Computed values

r2SCAN predicts that Pd8CuSb2 in Immm has a ρλ figure of merit along the worst transport axis of 19.5 ×10⁻¹⁶ Ω m².

r2SCAN predicts that La2RhCu in P21/m has a ρλ figure of merit along the worst transport axis of 20.3 ×10⁻¹⁶ Ω m².

r2SCAN gives Ca3Rh8B6 in Fmmm a ρλ figure of merit along the worst transport axis of 24.4 ×10⁻¹⁶ Ω m².

r2SCAN+rVV10 gives Ta5Se2 in I4/mmm a ρλ figure of merit along the worst transport axis of 44.5 ×10⁻¹⁶ Ω m².

r2SCAN gives Sr8PtAg2 in C2/m a ρλ figure of merit along the worst transport axis of 43.8 ×10⁻¹⁶ Ω m².

r2SCAN gives Y2CuSn in P21/m a ρλ figure of merit along the worst transport axis of 43.7 ×10⁻¹⁶ Ω m² and a transport spin polarisation of 38 %.

r2SCAN gives CaPt2AlSn in P4/nmm a ρλ figure of merit along the worst transport axis of 31.1 ×10⁻¹⁶ Ω m².

r2SCAN gives V3GaN in Cmcm a ρλ figure of merit along the worst transport axis of 33.0 ×10⁻¹⁶ Ω m².